Simulation summary

formula	space group	method	volume [Å³/atom]
orthorhombic Sr₂MgRh₂	Immm, #71	r2SCAN	23.9
orthorhombic Y₃ZnC	Pnma, #62	r2SCAN	22.7